First-principles data

## Ca2Mg2GeSi (P4mm), at 600 K
r2SCAN results
median phonon mean free path for heat conduction: 12 nm
median phonon group velocity (heat-carrying modes): 3.2 km s⁻¹
median heat-carrier lifetime: 3.6 ps

## ScAsS3 (Pnma, orthorhombic)
r2SCAN+rVV10 results
G: 20.5 GPa
tensile modulus: 50.2 GPa
ν: 0.22
crystal density: 3.23 g/cc
bulk modulus B: 24.9 GPa
universal anisotropy: 2.0

## greenockite (CdS), using the r2SCAN-rVV10 relaxed structure
r2SCAN+rVV10 with independent particles and G0W0's gap results
electronic dielectric constant: 5.05
observed: electronic permittivity = 5.23

## Sr2In3 (Fdd2, orthorhombic)
r2SCAN results
lightness in the CIE L*a*b* color space: 83
CIELAB red-green coordinate a*: 0.00
CIELAB b* (+ yellow, − blue): 10
chroma C*: 10

## Bi2O2S(110) grown on Ba2PbO4(112)
r2SCAN+rVV10 with HSE06 band edges results
band offset VBM(film) − VBM(substrate): 1.34 eV

## C15 LaNi2, dilute-limit Mg incorporation
r2SCAN results
remark: it replaces La
dissolution energy at saturation: -0.14 eV
ΔV on adding the solute: -9.7 Å³ per solute atom

## R-3m RbHoO2(0001) on P63/m Si3N4(11-20)
r2SCAN+rVV10 with HSE06 band edges results
remark: 4f levels left out
band offset VBM(film) − VBM(substrate): 1.88 eV
band offset CBM(film) − CBM(substrate): 1.16 eV

## ZnTlAlS4 (I-4, tetragonal)
r2SCAN results
remark: without LO-TO splitting
highest phonon wavenumber at q = 0 (without LO–TO splitting): 434 cm-1

## dolomite-type MnSn(BO3)2
r2SCAN results
crystal density: 4.79 g/cc
energy relative to the most stable decomposition products: -16 meV/atom
E_coh per atom: 5.87 eV per atom
observed: density = 4.78 g/cm³ (tusionite, dolomite type, calculated from cell, X-ray)

## Hf2MnCu (Fm-3m, cubic)
r2SCAN results
DOS at the Fermi level (SOC included): 0.67 per eV per atom
cohesive energy Ec including the spin-orbit interaction: 4.85 eV per atom

## Ca5Bi6O8Cl12 (Immm)
AMSET without the carriers' screening of phonons (r2SCAN's bands fitted to HSE06's, with spin-orbit coupling) results
μe (AMSET, 900 K): 1 cm² V⁻¹ s⁻¹
(S²σ)_max (n-type, T = 900 K, AMSET): 1.4 μW/(cm K²)
thermoelectric power from AMSET for 10¹⁹ electrons/cm³ at 900 K: -458 μV/K
ZT at optimal n-type doping (T = 900 K, assumed κL): 0.12
electron mobility μe at 900 K along the second-highest-mobility axis (AMSET): 1 cm² V⁻¹ s⁻¹
inverse electron lifetime due to polar phonons in the impurity-free crystal at 900 K: 1462.8 per ps

## Gd2InSbO7 (Imma, orthorhombic)
r2SCAN results
lowest optical phonon frequency: 39 cm-1

## Gd3ZnAlS7(10-11) surface (P63, hexagonal)
r2SCAN results
surface energy σ: 0.70 J m-2

## Ba4Al3Si (Pmm2, orthorhombic)
r2SCAN results
G: 15.2 GPa
tensile modulus: 38.0 GPa
ν: 0.25
crystal density: 3.73 g/cc
bulk modulus B: 24.4 GPa
universal anisotropy: 0.75

## Al4As2PSb (I-4), on the lattice of Ga4As2PSb
r2SCAN results
remark: without LO-TO splitting
highest phonon wavenumber at q = 0 (without LO–TO splitting): 399 cm-1

## In5AlN4P2 (R3, rhombohedral)
HSE06 results
remark: doubtful: it includes the strain energy of another functional's geometry
E_f: -0.06 eV per atom

## Nb4SnB2S (P-6m2, hexagonal)
r2SCAN results
theoretical band gap: 0.00 eV

## Ag3Cl4F (Cc, monoclinic)
HSE06 results
theoretical band gap: 0.98 eV

## SrPd2In (Pmma)
r2SCAN results
ρλ along the worst axis: 21.1 ×10⁻¹⁶ Ω m²

## Ca3CoRhO6 (C2/c)
r2SCAN+U results
slope of Eg versus pressure: -3.8 meV/GPa
theoretical band-gap deformation potential dE_g/d ln V: 0.47 eV
theoretical direct-gap volume deformation potential aV: 0.13 eV
d ln M/d ln V: 0.04
bulk modulus B: 126 GPa

## F-43m YPtSb(100) on P41212 TeO2(101)
r2SCAN+rVV10 results
work per unit area to separate the interface into two free surfaces: 1.20 J m-2
shortest distance across the interface: 2.10 Å
interface dipole potential: -0.20 eV

## non-crystalline Co69B18Zr13
r2SCAN results
remark: a learned potential made the glass; this method failed its lab check
κL(300 K): 0.81 W m-1 K-1

## Fr2AgMoCl6 (Fm-3m, cubic)
r2SCAN+U+rVV10 results
asymptotic Curie temperature: -15 K

## Ti3Co4In (R-3m, rhombohedral)
r2SCAN results
magnetic moment: 0.38 μB/atom